Calculated properties

Ba₃Mg₄In₂ (No. 12) by r²SCAN -> resistivity times mean free path along worst axis 31.1 ×10⁻¹⁶ Ω m²